First-principles data

When Mg2Au3Bi in No. 123 is calculated with PET-OMat-S (machine-learned potential), the conventional cell volume (6 atoms) is 121.2 Å³.
When PrCoAs2 in No. 11 is calculated with r2SCAN, the conventional cell volume (Z = 2) is 157.4 Å³.
When MgMoB3 in No. 63 is calculated with r2SCAN, the conventional cell volume (20 atoms) is 191.6 Å³.
We ran vdW-DF-cx on rocksalt LaS in No. 225 and found that its conventional cell volume (8 atoms) is 197.0 Å³.
When BiTe in No. 216 is calculated with PBE+D3(BJ), the conventional cell volume (Z = 4) is 362.0 Å³.
When CuScW2O8 in No. 15 is calculated with PBEsol, the conventional cell volume (48 atoms) is 539.2 Å³.
When HfPtPd2 in I4/mmm is calculated with HISS, the conventional cell volume (8 atoms) is 127.4 Å³ and the volume per atom is 15.92 Å³.
When CaZn2As2 in No. 164 is calculated with revTPSS, the conventional cell volume is 102.4 Å³ and the number of atoms in the cell is 5.
When Sn2BO3Cl in No. 150 is calculated with LAK, the conventional cell volume (7 atoms) is 132.8 Å³.
When GdSc3O6 in No. 54 is calculated with r2SCAN, the conventional cell volume is 1024 Å³, the number of atoms in the cell is 80 and the volume per atom is 12.80 Å³.
We ran PBE on ordered Sc0.25In0.75N in No. 8 and found that its conventional cell volume (32 atoms) is 502.6 Å³ and its volume per atom is 15.71 Å³.
When Cu2O in No. 224 is calculated with PET-OMat-S (machine-learned potential), the conventional cell volume (Z = 2) is 78.55 Å³ and the volume per atom is 13.09 Å³.
We ran r2SCAN on Eu3(BO3)2 in No. 15 and found that its conventional cell volume (44 atoms) is 592.2 Å³.
When Zr2SSeTe2 in No. 156 is calculated with HSE06+D3(BJ), the conventional cell volume is 151.9 Å³ and the number of formula units Z is 1.
We ran PBE on cubic perovskite CsCdF3 in Pm-3m and found that its conventional cell volume (5 atoms) is 94.29 Å³ and its volume per atom is 18.86 Å³.
When GeTiO4 in No. 187 is calculated with rigid-ion Morse (force field), the conventional cell volume is 264.2 Å³ and the number of formula units Z is 2.